Computed values

PBEsol+DMFT gives a (0001)-oriented film of cobalt sesquiselenide (Co2Se3) (approximately 10 Å thick, with Fe on the outermost Co sites) a γ of 19.925 mJ/(mol K²).